{"formula": "huntite CaMg3(CO3)4", "case": "at T = 600 K", "xc": "r2SCAN meta-GGA", "frequency at 90% cumulative lattice thermal conductivity for 100 nm grains [cm^-1]": 329}
{"formula": "Al2SnSe", "sg": "#122", "xc": "DFT (PBEsol)", "remark": "without LO-TO splitting", "ω_max(Γ) [cm^-1]": 336}
{"formula": "Sc2GaN3", "sg": "I4/mmm", "case": "+2% biaxial strain in the (001) plane", "xc": "mBJ", "theoretical direct gap E_g,dir [eV]": 1.552}
{"formula": "Rb4HCl3", "sg": "#65", "case": "under 4 GPa", "xc": "DFT (PBEsol)", "static dielectric constant κ": 5.0}